Calculated properties

According to r²SCAN+U, KBaPuO4 (space group I4mm, tetragonal) has a magnetic moment per atom of 0.00 Bohr magnetons per atom.

According to DFT (r2SCAN), In2Ge2O7 (space group Fd-3m, cubic) has an In phonon band center of 145 cm^-1, a Ge phonon band center of 290 cm^-1 and an O phonon band center of 481 cm^-1.

According to r²SCAN+rVV10, Cu2CdSnTeSe3 (space group Cm, monoclinic) has a Cu phonon band center of 118 cm^-1, a Cd phonon band center of 97 cm^-1, a Sn phonon band center of 135 cm^-1, a Te phonon band center of 117 cm^-1 and a Se phonon band center of 151 cm^-1.

According to DFT (r2SCAN), Y4ScRh5 (space group P4/mmm, tetragonal) has a Sc-site Vzz of 0.47 ×10²¹ V/m², a quadrupole asymmetry parameter for scandium of 0.00, a Sc quadrupolar coupling constant CQ (absolute value) of 2.49 MHz and a position of the highest-frequency peak in the scandium NQR spectrum of 0.534 MHz.

At the vdW-DF2 level, Mn3Pb (space group P63/mmc) shows an enthalpy of formation of 0.45 eV per atom.

At the DFT (r2SCAN) level, Mn2Ni9In (space group P4/mmm, tetragonal) shows a bulk modulus of 181 GPa.

According to r²SCAN+U+rVV10, CrCl3·6H2O (space group C2/c, monoclinic) has a K/G of 2.74, a longitudinal speed of sound of 4.16 km s⁻¹, a transverse sound velocity of 2.06 km s⁻¹, a mean sound speed of 2.32 km s⁻¹, a T_Debye of 317 K and a minimum lattice contribution to the thermal conductivity of 0.98 W/(m K).

At the DFT (r2SCAN) level, BaAl2SiS6 (space group P1, triclinic) shows an elastic stiffness constant C24 of 2.1 GPa, an elastic stiffness constant C25 of 2.3 GPa, an elastic stiffness constant C26 of -8.2 GPa, an elastic stiffness constant C34 of -2.5 GPa, an elastic stiffness constant C35 of 6.4 GPa and an elastic stiffness constant C36 of 2.2 GPa.